Computed values

cubic Ba<sub>2</sub>BiInO<sub>6</sub> (Fm-3m) by HSE06 + spin-orbit coupling → S<sub>undoped</sub>(600 K) -508 μV K⁻¹, S<sub>undoped</sub>(900 K) -340 μV K⁻¹
trigonal Ge<sub>3</sub>TeSe<sub>2</sub> (P3m1) by HSE06 → calculated smallest direct gap 0.77 eV, calculated SOC-corrected band gap 0.69 eV
LiSrFeF6 (P21/c), at 300 K by r²SCAN+U → intragrain lattice thermal conductivity along a for a grain size of 100 nm 1.5 W/m·K, κ<sub>L</sub> ∥ b (within one 100 nm grain) 1.3 W/m·K, κ<sub>L</sub> ∥ c (within one 100 nm grain) 1.2 W/m·K
KCdScCl6 (P-31c) by r²SCAN+rVV10 → E above hull 10 meV/atom, cohesive energy 3.71 eV per atom, volumetric mass density 2.68 g/cm3
monoclinic K<sub>2</sub>Dy<sub>2</sub>NpSe<sub>6</sub> (C2/m) by r²SCAN+rVV10 shifted to the HSE06 gap (remark: 4f levels left out) → calculated optical absorption onset relative to E<sub>g</sub> 0.29 eV, photon energy hν at the 10 per micron onset of direct absorption 3.14 eV, direct absorption coefficient at 589 nm 0.00 per μm, photovoltaic efficiency limit of a 0.5 μm film from direct optical transitions 8.1 %
trigonal Hf<sub>2</sub>TiSe<sub>3</sub>Te<sub>3</sub> (P3m1) by r²SCAN+D3(BJ)+SOC (remark: doubtful: it includes the strain energy of another functional's geometry) → formation energy per atom -1.21 eV per atom
1L SnSe<sub>2</sub> in contact with Os(10-10) by r²SCAN+rVV10 (remark: the sheet didn't stay whole) → work of separation without relaxation 5.61 J/m2, vertical distance between the monolayer and the surface 1.65 Å, contact work function 5.23 eV, ΔE<sub>vac</sub> on adding the sheet 0.155 eV
monoclinic diphosphorus trisulfide (P<sub>2</sub>S<sub>3</sub>) (P2<sub>1</sub>/c) by HSE06 → calculated smallest direct gap 3.20 eV, calculated SOC-corrected band gap 3.14 eV
monoclinic Ba<sub>8</sub>PdAu<sub>2</sub>In (P2/m) by r2SCAN → magnitude of the In quadrupole coupling constant 169 MHz, highest nuclear quadrupole resonance frequency of indium 26.0 MHz
ilmenite-type LiTaO3 (R-3) by r2SCAN → ⟨V<sub>Bader</sub>⟩(Li) 3.3 Å³, ⟨V<sub>Bader</sub>⟩(Ta) 9.2 Å³, ⟨V<sub>Bader</sub>⟩(O) 14.4 Å³
V5Ag (Cmmm) by PBEsol → K<sub>0</sub> 184 GPa
trigonal Ba<sub>6</sub>IrO (P-31m) by PBEsol → formation energy per atom -0.66 eV per atom
a-SiBC:H (30 at.% Si, 6 at.% B, 50 at.% C and 14 at.% H, 2.181 g/cm3) by r²SCAN+rVV10 (remark: a learned potential made the glass) → Cahill minimum lattice thermal conductivity at room temperature 1.5 W/m·K, Cahill–Pohl κ<sub>min</sub> in the high-temperature limit 2.2 W/m·K, v<sub>L</sub> 9.26 km/s, v<sub>T</sub> 5.69 km/s
rhombohedral NaSr<sub>3</sub>NbO<sub>6</sub> (R-3c) by r2SCAN → upper limit of the phonon spectrum 708 cm⁻¹, DOS-weighted average phonon frequency ω<sub>av</sub> 285 cm⁻¹, θ<sub>D</sub> (from mean phonon frequency) 547 K, largest phonon band gap 47 cm⁻¹, ZPE 53.0 meV/atom, c<sub>V</sub>(298 K) 0.482 J/g·K
anorthite (CAS2) (P-1), holes by HSE06 + spin-orbit coupling (remark: The holes are so heavy that they may hop rather than move in bands, which the calculation assumes) → thermoelectric power (TEP) at 900 K with doping of 1e+18 per cubic centimetre 832 μV K⁻¹, thermoelectric power (TEP) at 900 K with doping of 1e+19 per cubic centimetre 633 μV K⁻¹, thermoelectric power (TEP) at 900 K with doping of 1e+20 per cubic centimetre 435 μV K⁻¹, thermoelectric power (TEP) at 900 K with doping of 1e+21 per cubic centimetre 236 μV K⁻¹
rhombohedral Ba<sub>3</sub>Sr<sub>3</sub>NbO<sub>8</sub> (R-3m) by r2SCAN → saturation magnetization 0.033 T, degree of spin polarisation at the Fermi energy 43 %
C2F4 (P21/c) by r²SCAN+D3(BJ) → average volume per atom 11.7 A^3/atom
hexagonal lanthana, Hf<sub>La</sub>-Sr<sub>La</sub> associate by HSE06 → (+/0) charge transition level above the VBM 0.76 eV, (+/0) charge transition level below the CBM 4.55 eV, (0/-) charge transition level above the VBM 4.79 eV, (0/-) charge transition level below the CBM 0.51 eV, (-/2-) charge transition level above the VBM 4.98 eV, (-/2-) charge transition level below the CBM 0.33 eV
hexagonal magnesium sulfide (MgS) (P6<sub>3</sub>/m) by r²SCAN+rVV10 → E above hull 151 meV/atom, cohesive energy 3.99 eV per atom, volumetric mass density 1.72 g/cm3; vs measured: MgS (Fm-3m): cohesive energy 4 eV per atom (from formation heats), density 2.68 g/cm³ (pycnometry)
orthorhombic Ba<sub>2</sub>Pd<sub>5</sub>In<sub>4</sub> (Fmmm) by r2SCAN → N(E<sub>F</sub>) 0.43 per eV per atom
rhombohedral uranium arsenide (UAs) (R-3m) by r2SCAN → magnetization M 1.41 μB/atom
orthorhombic Cs<sub>2</sub>VI<sub>2</sub>Cl<sub>4</sub> (Immm) by r²SCAN+U+rVV10 → per-atom electron population of the occupied Cs(5p) states 6.0, centre of gravity of the occupied Cs 5p states with respect to the top of the valence band -7.04 eV, per-atom electron population of the occupied V(3d) states 3.4, centre of gravity of the occupied V 3d states with respect to the top of the valence band -2.81 eV, per-atom electron population of the occupied I(5p) states 5.4, centre of gravity of the occupied I 5p states with respect to the top of the valence band -0.95 eV
cubic Er<sub>2</sub>CuAl (Fm-3m), (110) face by r²SCAN+rVV10 → surface energy per unit area 1.36 J/m2
rhombohedral MgHfAs<sub>2</sub> (R-3m) by r2SCAN → Hf 5d partial density of states at the Fermi level per eV per Hf atom 0.25, As 4s partial density of states at the Fermi level per eV per As atom 0.001, As 4p partial density of states at the Fermi level per eV per As atom 0.14